Calculated properties

At the r2SCAN+U+rVV10 level, TlCrBr4 (C2/c) shows a volume magnetization μ_0M of 0.19 T. According to MACE-MPA-0 (machine-learned potential), tetragonal InB3P4 (No. 115) has an E_form of -0.2 eV per atom. At the r2SCAN with HSE06 band edges level, W on Sc's site in Sc6WO12 (R-3) shows a no. of unpaired e⁻ (charge +3) of 0.00, a no. of unpaired e⁻ (charge +2) of 1, a no. of unpaired e⁻ (charge +1) of 2, a no. of unpaired e⁻ (charge 0) of 1, a no. of unpaired e⁻ (charge -1) of 0.00 and a no. of unpaired e⁻ (charge -2) of 1. At the r2SCAN+SOC level, hexagonal TiVNi6 (No. 187) shows a spin-only saturation magnetization μ₀M_s of 0.12 T.